DFT results

[r2SCAN+rVV10] C12H12EuNaO12 in C2221: magnetisation μ_0M = 0.18 T
[r2SCAN] Rh2Pt8Ag in C2/m: magnetisation μ_0M = 0.29 T, spin polarisation P(E_F) = 0.0 %